Computed values

At the r2SCAN+SOC level, Cu3TaSe3S (#160) shows a undoped conductivity over relaxation time (a, 900 K) of 0.00018 ×10¹⁸ per Ω m s and a undoped conductivity over relaxation time (c, 900 K) of 0.00018 ×10¹⁸ per Ω m s. According to r2SCAN meta-GGA, Mg4PdAg (#216) has a colour CIELAB (L*) of 90, a colour CIELAB (a*) of 0.00, a colour CIELAB (b*) of 2 and a colour CIELAB (C*) of 2. According to PET-OMAD-S (machine-learned potential), TlInS (#63) (-2.4% biaxial strain in the (001) plane, other dimensions held) (remark: without LO-TO splitting) has a top optical phonon of 222 cm⁻¹. According to PBEsol+SOC, NiAs-type ScTe (P63/mmc) has a superconducting temperature at other mu star (0.10) of 0.32 K and a superconducting temperature at other mu star (0.16) of 0.00 K. According to HSE06 hybrid DFT, ordered Ge0.5Sn2.5C (#160) has an energy of formation of 0.60 eV per atom. According to r2SCAN meta-GGA, LiSb(BO3)2 (#14) has a field gradient Vzz (Li) of 0.157 ×10²¹ V/m², a field gradient's asymmetry (Li) of 0.54, a quadrupole coupling size (Li) of 0.152 MHz, a highest NQR line (Li) of 0.080 MHz, a field gradient Vzz (Sb) of -2.51 ×10²¹ V/m² and a field gradient's asymmetry (Sb) of 0.96. According to r2SCAN meta-GGA, ScHf2NiIr2Al3 (Amm2) has a field gradient Vzz (Sc) of 2.90 ×10²¹ V/m², a field gradient's asymmetry (Sc) of 0.07, a quadrupole coupling size (Sc) of 15.4 MHz and a highest NQR line (Sc) of 3.30 MHz. According to r2SCAN+rVV10, BaSrMgTe3 (Pnma) has a field gradient Vzz (Ba) of -3.88 ×10²¹ V/m², a field gradient's asymmetry (Ba) of 0.20, a quadrupole coupling size (Ba) of 22.2 MHz, a highest NQR line (Ba) of 11.2 MHz, a field gradient Vzz (Sr) of 2.30 ×10²¹ V/m² and a field gradient's asymmetry (Sr) of 0.75. At the r2SCAN+rVV10 level, MgTe (magnesium telluride) (#87) shows a field gradient Vzz (Mg) of 0.65 ×10²¹ V/m², a field gradient's asymmetry (Mg) of 0.26, a quadrupole coupling size (Mg) of 3.13 MHz, a highest NQR line (Mg) of 0.928 MHz, a field gradient Vzz (Te) of 6.61 ×10²¹ V/m² and a field gradient's asymmetry (Te) of 0.93. According to r2SCAN shifted to the HSE06 gap+SOC, NaPbYCl6 (#163) has a refractive index at 589 nm (across c) of 1.90 and a refractive index at 589 nm (along c) of 1.89. According to r2SCAN meta-GGA, Na2PdSe2 (Cmc21) (at 300 K) has a median speed (heat carriers along the worst direction) of 1.2 km/s and a median lifetime (heat carriers along the worst direction) of 8.5 ps. At the r2SCAN+rVV10 shifted to the HSE06 gap level, K4PH (#15) shows a calculated onset above band gap of 0.10 eV, an onset of direct absorption at 10 per μm of 1.48 eV, a direct absorption at 589 nm of 20 per μm and an efficiency of an ideal solar cell 0.5 μm thick by direct absorption of 29.7 %. According to r2SCAN meta-GGA, NiZr2S4 (#8) (at 600 K) has a lattice thermal conductivity (a) of 3.6 W/(m K), a lattice thermal conductivity (b) of 6.0 W/(m K) and a lattice thermal conductivity (c) of 4.8 W/(m K). At the r2SCAN meta-GGA level, Ti5MoNi4 (#123) shows a nearest neighbours (Ti–Ni) of 2.58 Å and a nearest neighbours (Ti–Mo) of 2.66 Å. According to HSE06 hybrid DFT, the Sr 3d5/2 core level of Sr2CuO3 (Immm) has a binding energy from the valence band top of 129.81 eV. At the MACE-MPA-0 (machine-learned potential) level, YHf2N3 (P-3m1) shows a lowest optical phonon at the zone centre (negative if imaginary) of 85.44 cm⁻¹. According to DD-r2SCANH with spin-orbit coupling, BiCd2O2(AsO4) (#36) has a calculated band gap of 4.65 eV. At the Boltzmann equation in r2SCAN level, SrCa2Co3N3 (P42/mmc) shows a share of the lattice thermal conductivity that is tunnelling between modes at 300 K by the Boltzmann equation in r2SCAN of 3.49 % and a mean width of the phonons, as a share of their frequency, in r2SCAN at 300 K of 1.0 %. At the r2SCAN meta-GGA level, Ca3Mg4Si4 (Immm) shows a colour CIELAB (L*) of 78, a colour CIELAB (a*) of -2, a colour CIELAB (b*) of -5 and a colour CIELAB (C*) of 6. According to r2SCAN+U, CdRhPuO6 (#163) has an electrons per atom (filled shells, Pu 5f) of 4.7, a band centre from the valence band top (filled shells, Pu 5f) of -2.69 eV, an electrons per atom (filled shells, O 2p) of 4.6 and a band centre from the valence band top (filled shells, O 2p) of -3.58 eV. According to Boltzmann equation in r2SCAN, LaLuO3 (Pnma) has a share of the lattice thermal conductivity that is tunnelling between modes at 300 K by the Boltzmann equation in r2SCAN of 16.13 %, a ratio of the best direction's lattice thermal conductivity to the worst's at 300 K by the Boltzmann equation in r2SCAN of 1.05, a lattice thermal conductivity in its worst direction at 300 K by the Boltzmann equation in r2SCAN of 2.79 W/(m K), a mean width of the phonons, as a share of their frequency, at 300 K by the Boltzmann equation in r2SCAN of 4.11 % and a mean lattice thermal conductivity in r2SCAN at 300 K of 2.86 W/(m K). At the r2SCAN meta-GGA level, CaYIn (#194) shows a field gradient Vzz (Ca) of -0.23 ×10²¹ V/m², a field gradient's asymmetry (Ca) of 0.00, a quadrupole coupling size (Ca) of 0.222 MHz, a highest NQR line (Ca) of 0.048 MHz, a field gradient Vzz (Y) of -0.10 ×10²¹ V/m² and a field gradient's asymmetry (Y) of 0.00. At the r2SCAN+U level, Ba3CaMo2O9 (#5) shows an energy above hull of 10 meV/atom and a density of 6.02 g/cm³. At the HSE06 hybrid DFT level, 2-manganese tetraphosphide (-1% biaxial strain in the (010) plane) shows a lowest optical phonon at the zone centre (negative if imaginary) of 175.7 cm⁻¹.